r2SCAN+rVV10 gives BaCuSbSe3 (space group Cmcm) a calculated bandgap energy of 0.83 eV.

DD-RSH-CAM predicts that Ca2BeN2 (space group Ibam) has a calculated bandgap energy of 3.26 eV.

PBE0@PBE gives cubic BAs (space group F-43m) a calculated bandgap energy of 2.45 eV. Experimentally, BAs (F-43m) has a band gap of 1.82 eV (zincblende).

HSE06 gives Ba2BiCl (space group R-3m) a calculated bandgap energy of 1.25 eV.

HSEsol gives K2CuAuCl6 (space group P2_1/c) a calculated bandgap energy of 1.28 eV.

WC predicts that NaN3 (space group R-3m) (started as R3m) has a calculated bandgap energy of 4.07 eV.

r²SCAN predicts that Hg2ZnSe3 (space group P3m1) (remark: doubtful) has a calculated bandgap energy of 0.00 eV.

r2SCAN+U predicts that CdMnV2O6 (space group Amm2) has a calculated bandgap energy of 2.07 eV.

LDA predicts that 2H-CuInO2 (space group P6_3/mmc) (at a pressure of 2 GPa) has a calculated bandgap energy of 0.54 eV.

HSE06 gives Mg2SbI (space group P-3m1) a calculated bandgap energy of 1.68 eV.

vdW-DF predicts that cubic Na2S (ε_biax = -2% in the (001) plane) has a calculated bandgap energy of 2.66 eV.

HSE06 gives Li4SnS3 (space group R-3m) a calculated bandgap energy of 2.32 eV.